DFT results

r2SCAN+rVV10 gives NaPb2InCl6 in R3 an energy above hull of 70 meV/atom, a cohesive energy of 3.23 eV/atom, a density of 4.38 g/cm³ and a formation energy with spin-orbit coupling of -1.377 eV/atom.